Simulation summary

[r2SCAN+rVV10] CeRbTeS (space group R3m): effective mass of electrons in the (001) plane = 16 mₑ
[PET-OMat-S (machine-learned potential)] NbGa (space group I41/amd): G_VRH = 77.40 GPa, aggregate Young's modulus Y (VRH) = 198.2 GPa, elastic stiffness constant C11 = 233.4 GPa, elastic stiffness constant C12 = 123.7 GPa, elastic stiffness constant C13 = 88.88 GPa, elastic stiffness constant C33 = 281.4 GPa